RbSr2RuO5 (Immm) / r2SCAN / magnetic moment: 0.00 Bohr magnetons per atom
Na2LiN9 (C2/m) / PBEsol / static k value: 7.5